According to DFT (PBEsol), InScS$_{2}$ (R$\bar{3}$m, #166) (remark: doubtful: the gap is so narrow that the bands may be inverted) has an electron band mass of 0.94 mₑ.

According to DFT (r2SCAN), PaCr$_{2}$AgO$_{8}$ (I$\bar{4}$m2, #119) has an electron band mass of 1.90 mₑ.